{"formula": "β-HfNI", "xc": "HSE06+D3", "cell volume (hexagonal axes) [Å³]": 354.8, "number of formula units Z": 6, "volume per atom [Å³]": 19.71}